Calculated properties

DFT (r2SCAN) run on monoclinic ZrO2, C replacing O neighboring Ta replacing Zr (remark: the host may rearrange around C_O–Ta_Zr(+7); C_O–Ta_Zr(+7) may not be converged; C_O(+6) may not be converged) finished: complex binding energy (C_O^6+ + Ta_Zr^+ -> (C_O-Ta_Zr)^7+, energy cost of separating the pair) = -1.04 eV
PBE0 run on monoclinic HfO2 [#14], Ca replacing Hf neighboring Sr replacing Hf (remark: the host may rearrange around Ca_Hf–Sr_Hf(-2); the host may rearrange around Ca_Hf(0)) finished: complex binding energy (Ca_Hf^0 + Sr_Hf^2- -> (Ca_Hf-Sr_Hf)^2-, energy cost of separating the pair) = 1.17 eV
hybrid DFT (HSE06) run on wurtzite GaN, As replacing N neighboring Li replacing Ga (remark: As_N–Li_Ga(+2) can rearrange into a lower defect; As_N–Li_Ga(+2) has rearranged away from the named sites; As_N–Li_Ga can rearrange into a lower defect) finished: complex binding energy (As_N^+ + Li_Ga^+ -> (As_N-Li_Ga)^2+, energy cost of separating the pair) = 3.78 eV
hybrid DFT (HSE06) run on diamond cubic Si [#227], Sb substitutional neighboring a C interstitial defect finished: complex binding energy (Fermi energy at the valence band edge, energy cost of separating the pair) = -0.02 eV, complex binding energy (Fermi energy at mid-gap, energy cost of separating the pair) = 0.29 eV, complex binding energy (Fermi energy at the conduction band edge, energy cost of separating the pair) = 0.73 eV, complex binding energy (neutral defects, energy cost of separating the pair) = 0.77 eV
DFT (r2SCAN) run on α-quartz SiO2, As replacing Si neighboring B replacing Si (remark: the host may rearrange around As_Si–B_Si(-2)) finished: complex binding energy (As_Si^- + B_Si^- -> (As_Si-B_Si)^2-, energy cost of separating the pair) = -0.53 eV
hybrid DFT (HSE06) run on monoclinic InGaZnO4 [#10], N replacing O neighboring Sn replacing Ga, compositionally ordered alloy finished: complex binding energy (Fermi energy at mid-gap, energy cost of separating the pair) = 0.19 eV, complex binding energy (Fermi energy at the conduction band edge, energy cost of separating the pair) = 0.81 eV, complex binding energy (neutral defects, energy cost of separating the pair) = 1.68 eV
PBE0 run on α-Al2O3, Cl replacing O neighboring Ge replacing Al (remark: the host may rearrange around Cl_O(-1)) finished: complex binding energy (Cl_O^- + Ge_Al^- -> (Cl_O-Ge_Al)^2-, energy cost of separating the pair) = 2.21 eV
hybrid DFT (HSE06) run on diamond-cubic Ge, Sb substitutional neighboring a Si substitutional finished: complex binding energy (Fermi energy at the valence band edge, energy cost of separating the pair) = -0.01 eV, complex binding energy (Fermi energy at mid-gap, energy cost of separating the pair) = -0.01 eV, complex binding energy (Fermi energy at the conduction band edge, energy cost of separating the pair) = -0.01 eV, complex binding energy (neutral defects, energy cost of separating the pair) = -0.01 eV
hybrid DFT (HSE06) run on HfZrO4 [Pc], Ti on Hf's site next to Y on Zr's site, an ordered alloy finished: complex binding energy (Ti_Hf^0 + Y_Zr^0 -> (Ti_Hf-Y_Zr)^0, energy cost of separating the pair) = 0.26 eV, complex binding energy (Ti_Hf^0 + Y_Zr^- -> (Ti_Hf-Y_Zr)^-, energy cost of separating the pair) = 0.14 eV, complex binding energy (Ti_Hf^- + Y_Zr^- -> (Ti_Hf-Y_Zr)^2-, energy cost of separating the pair) = -0.07 eV, complex binding energy (Ti_Hf^2- + Y_Zr^- -> (Ti_Hf-Y_Zr)^3-, energy cost of separating the pair) = -0.27 eV